{"compound": "zircon-type TaBO4", "method": "derived from AMSET without the carriers' screening of phonons (r²SCAN's bands fitted to HSE06's, with spin-orbit coupling), and from the phonons' Boltzmann equation (r²SCAN)", "maximum p-type thermoelectric figure of merit at 600 K (κ_L scaled from 300 K)": 0.0097}